At the DFT-r2SCAN level, In2RuO5 (C2/m, #12) shows a cell volume of 404.2 Å³ and a number of atoms in the cell of 32.
At the DFT-r2SCAN level, CoV (P4/mmm, #123) shows a unit cell volume of 22.82 Å³ and a number of formula units Z of 1.
According to SevenNet-0 (machine-learned potential), LiSn2Cl5 (P1) has a unit-cell volume (Z = 1) of 240.4 Å³ and a volume per atom of 30.05 Å³.
According to DFT-PBEsol, Mg3S2Se (Cc) has a unit-cell volume (Z = 4) of 568.7 Å³.
According to DFT-r2SCAN, MgIn2SeSTe2 (Pc, #7) has a unit cell volume (14 atoms) of 444.8 Å³.
At the DFT-r2SCAN level, PbRhF6 (R-3, #148) shows a conventional cell volume (hexagonal axes, Z = 3) of 365.3 Å³.
At the DFT-PBEsol level, Ta2CrIr (P4/mmm) shows a unit cell volume of 60.42 Å³, a number of atoms in the cell of 4 and a volume per atom of 15.11 Å³.
At the DFT-r2SCAN level, CdHg4Zn3Te8 (P3m1) shows a unit cell volume (16 atoms) of 525.5 Å³.